Formula	Space group	Theory	Result	experiment
SnLiSbCl6	P312	r2SCAN+rVV10 shifted to the HSE06 gap	refractive index at long wavelengths 2.17; electronic permittivity 4.73; refractive index at 589 nm 2.31; birefringence at long wavelengths 0.009; birefringence at 589 nm 0.027; Abbe number 10	-
Sr2CrCO3F5	P2_1/c	r2SCAN+U shifted to the HSE06 gap	refractive index at long wavelengths 1.57; electronic permittivity 2.45; refractive index at 589 nm 1.58; birefringence at long wavelengths 0.095; birefringence at 589 nm 0.102; Abbe number 69	-
OsCaBr6	C2/m	r2SCAN+rVV10 shifted to the HSE06 gap	refractive index at long wavelengths 2.04; electronic permittivity 4.16; refractive index at 589 nm 2.24; birefringence at long wavelengths 0.051; birefringence at 589 nm 0.136; onset of direct absorption at 1 per μm 2.04 eV	-
Cu6BaGe2S8	Pbcm	r2SCAN shifted to the HSE06 gap	refractive index at long wavelengths 2.70; electronic permittivity 7.31; refractive index at 589 nm 3.08; birefringence at long wavelengths 0.080; birefringence at 589 nm 0.164; onset of direct absorption at 1 per μm 2.13 eV	-
PuHoRb2Te4	P2/m	r2SCAN+rVV10 shifted to the HSE06 gap	refractive index at long wavelengths 2.39; electronic permittivity 5.70; refractive index at 589 nm 2.64; birefringence at long wavelengths 0.184; birefringence at 589 nm 0.352; onset of direct absorption at 1 per μm 2.18 eV	-
CrSbSe	P2_1/c	r2SCAN shifted to the HSE06 gap	refractive index at long wavelengths 3.99; electronic permittivity 15.9; refractive index at 589 nm 4.72; birefringence at long wavelengths 0.428; birefringence at 589 nm 0.961; onset of direct absorption at 1 per μm 0.99 eV	-
MgTlTeI	P3m1	r2SCAN shifted to the HSE06 gap+SOC	refractive index at long wavelengths 2.47; electronic permittivity 6.10; refractive index at 589 nm 2.74; birefringence at long wavelengths 0.102; birefringence at 589 nm 0.129; onset of direct absorption at 1 per μm 2.67 eV	-
Ag2Cs3I2Br3	I4/mmm	r2SCAN+rVV10 shifted to the HSE06 gap	refractive index at long wavelengths 1.82; electronic permittivity 3.32; refractive index at 589 nm 1.88; birefringence at long wavelengths 0.049; birefringence at 589 nm 0.065; onset of direct absorption at 1 per μm 3.86 eV	-
Ca2BN2Cl	R-3m	r2SCAN shifted to the HSE06 gap	refractive index at long wavelengths 1.84; electronic permittivity 3.40; refractive index at 589 nm 1.88; birefringence at long wavelengths 0.147; birefringence at 589 nm 0.165; Abbe number 32	-
CdNaF4	P2_1/c	r2SCAN shifted to the HSE06 gap	refractive index at long wavelengths 2.16; electronic permittivity 4.68; refractive index at 589 nm 2.15; birefringence at long wavelengths 0.236; birefringence at 589 nm 1.886; onset of direct absorption at 1 per μm 1.54 eV	-
Ag3PO4	I-42m	r2SCAN shifted to the HSE06 gap	refractive index at long wavelengths 1.91; electronic permittivity 3.65; refractive index at 589 nm 1.99; birefringence at long wavelengths 0.004; birefringence at 589 nm 0.012; onset of direct absorption at 1 per μm 2.39 eV	Ag3PO4 (cubic, H2_1 type): refractive index = 1.975 (at 589 nm)
DyN3O9	P2_1/c	r2SCAN+rVV10 shifted to the HSE06 gap	refractive index at long wavelengths 1.70; electronic permittivity 2.88; refractive index at 589 nm 1.72; birefringence at long wavelengths 0.125; birefringence at 589 nm 0.133; Abbe number 39	-
CeTl2KCl6	P2_1/c	r2SCAN+U shifted to the HSE06 gap	refractive index at long wavelengths 1.69; electronic permittivity 2.85; refractive index at 589 nm 1.71; birefringence at long wavelengths 0.018; birefringence at 589 nm 0.019; Abbe number 47	-
Ag2NiCr2S6	C2/m	r2SCAN shifted to the HSE06 gap	refractive index at long wavelengths 3.19; electronic permittivity 10.2; refractive index at 589 nm 3.73; birefringence at long wavelengths 0.363; birefringence at 589 nm 0.996; onset of direct absorption at 1 per μm 1.36 eV	-
KTlS2H2	I4/m	r2SCAN shifted to the HSE06 gap	refractive index at long wavelengths 2.18; electronic permittivity 4.76; refractive index at 589 nm 2.32; birefringence at long wavelengths 0.044; birefringence at 589 nm 0.041; onset of direct absorption at 1 per μm 2.97 eV	-
Rb2BiNpO6	Fm-3m	r2SCAN shifted to the HSE06 gap	refractive index at long wavelengths 2.31; electronic permittivity 5.34; refractive index at 589 nm 2.46; onset of direct absorption at 1 per μm 3.20 eV; calculated onset above band gap 0.93 eV; onset of direct absorption at 10 per μm 3.84 eV	-
Li5NBr2	Immm	r2SCAN shifted to the HSE06 gap	refractive index at long wavelengths 1.84; electronic permittivity 3.39; refractive index at 589 nm 1.91; birefringence at long wavelengths 0.025; birefringence at 589 nm 0.027; Abbe number 17	-
NpUBr6	C2/m	r2SCAN+rVV10 shifted to the HSE06 gap	refractive index at long wavelengths 1.90; electronic permittivity 3.61; refractive index at 589 nm 1.98; birefringence at long wavelengths 0.105; birefringence at 589 nm 0.142; onset of direct absorption at 1 per μm 2.51 eV	-
Ca3Rb2Br8	C2/m	r2SCAN+rVV10 shifted to the HSE06 gap	refractive index at long wavelengths 1.66; electronic permittivity 2.76; refractive index at 589 nm 1.69; birefringence at long wavelengths 0.005; birefringence at 589 nm 0.006; Abbe number 36	-
C13H16N2O2S	P-1	r2SCAN+rVV10 shifted to the HSE06 gap	refractive index at long wavelengths 1.82; electronic permittivity 3.31; refractive index at 589 nm 1.90; birefringence at long wavelengths 0.461; birefringence at 589 nm 0.577; Abbe number 12	-
CsBiGeTe3	P21/m	r2SCAN+rVV10 shifted to the HSE06 gap	refractive index at long wavelengths 3.36; electronic permittivity 11.3; refractive index at 589 nm 3.74; birefringence at long wavelengths 0.748; birefringence at 589 nm 0.802; onset of direct absorption at 1 per μm 1.47 eV	-
Na4Zr2Ge3O12	R-3c	r2SCAN shifted to the HSE06 gap	refractive index at long wavelengths 1.72; electronic permittivity 2.97; refractive index at 589 nm 1.75; birefringence at long wavelengths 0.027; birefringence at 589 nm 0.030; Abbe number 43	-
tetragonal sodium thioantimonate	P-42_1c	r2SCAN shifted to the HSE06 gap	refractive index at long wavelengths 2.13; electronic permittivity 4.56; refractive index at 589 nm 2.24; birefringence at long wavelengths 0.019; birefringence at 589 nm 0.023; Abbe number 14	-
RbN2H6I	C2/c	r2SCAN+rVV10 shifted to the HSE06 gap	refractive index at long wavelengths 1.65; electronic permittivity 2.74; refractive index at 589 nm 1.68; birefringence at long wavelengths 0.040; birefringence at 589 nm 0.045; Abbe number 31	-
AlBi2S4I	C2/m	r2SCAN shifted to the HSE06 gap+SOC	refractive index at long wavelengths 3.08; electronic permittivity 9.46; refractive index at 589 nm 3.66; birefringence at long wavelengths 0.377; birefringence at 589 nm 0.664; onset of direct absorption at 1 per μm 1.66 eV	-
Mg2TaN3	Cmc21	r2SCAN shifted to the HSE06 gap	refractive index at long wavelengths 2.21; electronic permittivity 4.87; refractive index at 589 nm 2.28; birefringence at long wavelengths 0.077; birefringence at 589 nm 0.083; Abbe number 26	-
ZnSiP	C2/m	r2SCAN shifted to the HSE06 gap	refractive index at long wavelengths 3.28; electronic permittivity 10.8; refractive index at 589 nm 3.70; birefringence at long wavelengths 0.427; birefringence at 589 nm 0.734; onset of direct absorption at 1 per μm 1.41 eV	-
Cu2Cs3Br5	Pnma	r2SCAN+rVV10 shifted to the HSE06 gap	refractive index at long wavelengths 1.77; electronic permittivity 3.13; refractive index at 589 nm 1.80; birefringence at long wavelengths 0.028; birefringence at 589 nm 0.031; Abbe number 32	-
C5H6N2O2S	P-1	r2SCAN+rVV10 shifted to the HSE06 gap	refractive index at long wavelengths 1.79; electronic permittivity 3.22; refractive index at 589 nm 1.85; birefringence at long wavelengths 0.458; birefringence at 589 nm 0.529; Abbe number 20	-
UAlNaO5	C2/c	r2SCAN shifted to the HSE06 gap	refractive index at long wavelengths 1.88; electronic permittivity 3.55; refractive index at 589 nm 1.93; birefringence at long wavelengths 0.052; birefringence at 589 nm 0.065; Abbe number 25	-
AcCa2NaS4	P2/m	r2SCAN+rVV10 shifted to the HSE06 gap	refractive index at long wavelengths 2.16; electronic permittivity 4.68; refractive index at 589 nm 2.26; birefringence at long wavelengths 0.047; birefringence at 589 nm 0.052; onset of direct absorption at 1 per μm 3.58 eV	-
Sr2SnBiP	P21/m	r2SCAN shifted to the HSE06 gap+SOC	refractive index at long wavelengths 3.48; electronic permittivity 12.1; refractive index at 589 nm 3.80; birefringence at long wavelengths 0.923; birefringence at 589 nm 1.010; onset of direct absorption at 1 per μm 0.83 eV	-